Within r2SCAN, Ba2Au3Zn4In (P-4m2) is found to have a bandwidth of hyperbolic dispersion of 0.00 eV and an interband ε2 averaged over 800–2500 nm of 39.

Ni4GaB (Immm) was studied in r2SCAN, where its bandwidth of hyperbolic dispersion equals 0.00 eV and its interband ε2 averaged over 800–2500 nm equals 50.

Within r2SCAN+rVV10, gadolinium polonide (P-6m2) is found to have a bandwidth of hyperbolic dispersion of 0.00 eV and an interband ε2 averaged over 800–2500 nm of 6.5.

Within r2SCAN, Sc6Rh5Ir (Cmmm) is found to have a bandwidth of hyperbolic dispersion of 0.00 eV and an interband ε2 averaged over 800–2500 nm of 47.

Within r2SCAN+U, Cu2F3 (Imm2) is found to have a bandwidth of hyperbolic dispersion of 1.13 eV and an interband ε2 averaged over 800–2500 nm of 0.02.

Zr4Nb3 (P21/m) was studied in r2SCAN, where its bandwidth of hyperbolic dispersion equals 0.00 eV and its interband ε2 averaged over 800–2500 nm equals 60.

ScPdZn (P-62m) was studied in r2SCAN, where its bandwidth of hyperbolic dispersion equals 0.00 eV and its interband ε2 averaged over 800–2500 nm equals 45.

Within r2SCAN, Au3In2Sn (P21/m) is found to have a bandwidth of hyperbolic dispersion of 0.00 eV and an interband ε2 averaged over 800–2500 nm of 68.

Within r2SCAN, Y3Mg2RhPt2Zn (Amm2) is found to have a bandwidth of hyperbolic dispersion of 0.00 eV and an interband ε2 averaged over 800–2500 nm of 43.

Within r2SCAN, SrPtAl9 (P63/mmc) is found to have a bandwidth of hyperbolic dispersion of 0.00 eV and an interband ε2 averaged over 800–2500 nm of 55.

Sr5Ga9 (R-3m) was studied in r2SCAN, where its bandwidth of hyperbolic dispersion equals 0.00 eV and its interband ε2 averaged over 800–2500 nm equals 39.

Within r2SCAN, La2RhZn16 (R3m) is found to have a bandwidth of hyperbolic dispersion of 0.00 eV and an interband ε2 averaged over 800–2500 nm of 57.

Within r2SCAN, Sr2NiPt3Ge4 (P-4m2) is found to have a bandwidth of hyperbolic dispersion of 0.00 eV and an interband ε2 averaged over 800–2500 nm of 38.

Within r2SCAN, Mg2Rh3Sn (P-3m1) is found to have a bandwidth of hyperbolic dispersion of 0.00 eV and an interband ε2 averaged over 800–2500 nm of 28.

SrCa2Ga3 (Cmmm) was studied in r2SCAN, where its bandwidth of hyperbolic dispersion equals 0.00 eV and its interband ε2 averaged over 800–2500 nm equals 17.

ZrTaNb2 (P4/mmm) was studied in r2SCAN, where its bandwidth of hyperbolic dispersion equals 0.00 eV and its interband ε2 averaged over 800–2500 nm equals 37.